DFT results

Q: What does r2SCAN+rVV10 give for the rhombohedral Ni$_{3}$S$_{2}$(10$\bar{1}$1)/cubic CaF$_{2}$(111) interface, coincidence cell 2?
A: The shortest distance across is 2.32 Å and the interface dipole is 0.546 eV.

Q: What does PBEsol give for Ag$_{4}$Au$_{2}$InSn [P3m1, No. 156] (2 + 2 superlattice)?
A: The energy of formation is 0.02 eV per atom.

Task: estimate the HSEsol result for LiSr$_{8}$Co$_{14}$RuO$_{32}$ [Pm, No. 6].
Answer: calculated band gap 1.29 eV

Task: estimate the r²SCAN result for LaPt2Si2 [P4/nmm].
Answer: states at the Fermi level 0.49 per eV per atom

Task: estimate the r2SCAN + spin-orbit coupling result for ThRu$_{4}$P$_{12}$ [Im$\bar{3}$, No. 204].
Answer: valence spin splitting 0.00 meV, valence spin splitting coefficient α 0.00 eV Å, conduction spin splitting 0.00 meV and conduction spin splitting coefficient α 0.00 eV Å

Task: estimate the r2SCAN + spin-orbit coupling result for Na5NiO2(CO3) [Pmm2].
Answer: orbital moments (spins along a, Ni) 0.046 μB and orbital moments (spins along c, Ni) 0.059 μB

Q: What does r²SCAN give for TaW$_{4}$Mo$_{4}$ [I4/mmm, No. 139]?
A: The shear modulus is 136 GPa, the Young's modulus is 353 GPa, the Poisson ratio is 0.29, the density is 15 g/cm³, the hydrostatic bulk modulus is 286 GPa and the universal anisotropy index is 0.12.

Q: What does HSE06 give for K$_{3}$AuSn$_{4}$(110) surface [Pmmn, No. 59] (outermost layer half a plane of K, subsurface K and Sn, from the bulk band edges)?
A: The surface ionization energy is 2.92 eV.

Q: What does r2SCAN+rVV10 give for BaMnSe2 [P21/c]?
A: The quadrupole coupling size (Mn) is 27.7 MHz and the highest NQR line (Mn) is 7.48 MHz.

Q: What does r2SCAN+U give for copper tungstate [P$\bar{1}$, No. 2] (remark: Some of its fitted couplings may be false, so none of these values can be relied on)?
A: The Curie Weiss temperature is -2.7 K.

Task: estimate the r²SCAN result for RbBiOsO$_{6}$ [P312, No. 149].
Answer: energy of formation -1.22 eV per atom

Task: estimate the HSE06 result for Cl$_\text{O}$ in strontium selenite [P2$_{1}$/m, No. 11] (site 2e at 0.83 0.25 0.89).
Answer: transition level above valence band (+1/0) 3.02 eV, transition level below conduction band (+1/0) 2.13 eV, transition level above valence band (0/-1) 3.16 eV and transition level below conduction band (0/-1) 1.99 eV